DFT results

SrNb2O6 (C2/m), holes
functional: r2SCAN+SOC
Seebeck coefficient at 300 K (doping 1e+18 per cm³): 701 μV/K
Seebeck coefficient at 300 K (doping 1e+19 per cm³): 504 μV/K
Seebeck coefficient at 300 K (doping 1e+20 per cm³): 314 μV/K
Seebeck coefficient at 300 K (doping 1e+21 per cm³): 158 μV/K